{"formula": "gamma TiAl", "case": "j: 0.0, double counting: fixed, bands: pbesol, kelvin: 600", "xc": "PBEsol+DMFT at 600 K with J = 0 eV and a fixed double counting", "minimum of the magnetic-ion character at the VBM and at the CBM (DMFT, 0 if gapless or if the gap is set by a wide band) [%]": 0.00}